Calculated properties

Task: estimate the r2SCAN meta-GGA result for Sr2Ca2P2O in I4/mmm.
Answer: highest lattice vibrational frequency 477 1/cm, ωLO,max at Γ 456 1/cm, average phonon frequency 197 1/cm, Debye temp. (from avg. phonon frequency) 378 K, largest gap in the vibrational density of states (VDOS) 33 1/cm and zero-point energy 36.6 meV/atom

Q: What does r²SCAN+rVV10 give for BiTe2 in C2/m, monoclinic?
A: The highest lattice vibrational frequency is 176 1/cm, the average phonon frequency is 85 1/cm, the Debye temp. (from avg. phonon frequency) is 163 K, the largest gap in the vibrational density of states (VDOS) is 19 1/cm, the zero-point energy is 15.8 meV/atom and the isochoric specific heat capacity (298 K) is 0.158 kJ/(kg K).